* molybdenum hydride Mo2H in I41/amd: HSE06 unit cell volume (Z = 8) 265.7 Å³
* magnesium aluminum chromium oxide MgAlCrO4 in Imma: r²SCAN unit cell volume 276.9 Å³, number of atoms in the cell 28
* Ba2CrKNbO9Re in P3m1: r²SCAN unit cell volume 190.7 Å³, number of atoms in the cell 15
* C18H8S4 in P21/c: rVV10 unit cell volume (120 atoms) 1390 Å³, volume per atom 11.59 Å³
* silver zinc lead sulfide Ag2ZnPbS4 in I-4: r²SCAN unit cell volume (Z = 2) 379.5 Å³, volume per atom 23.72 Å³
* EuGeKS4 in P21: PBE unit cell volume 382.1 Å³, number of formula units Z 2
* CaLaAuGa intermetallic in F-43m: PBEsol unit cell volume (16 atoms) 393.6 Å³, volume per atom 24.60 Å³
* Mg5TiAl2 in C222: EAM (force field) (remark: doubtful: it relaxed to a cell whose proportions differ from the given one's by over 8%) unit cell volume (16 atoms) 323.2 Å³, volume per atom 20.20 Å³
* Ru2TaIn intermetallic in Fm-3m: r2SCAN+rVV10 unit cell volume 251.5 Å³, number of formula units Z 4
* BiS6Sb3 in Pm: rVV10 unit cell volume (Z = 1) 259.6 Å³
* beta-Er2O7Si2: r²SCAN unit cell volume 279.8 Å³, number of formula units Z 2
* MgPt2Al intermetallic in Fm-3m: r²SCAN unit cell volume 237.1 Å³, number of atoms in the cell 16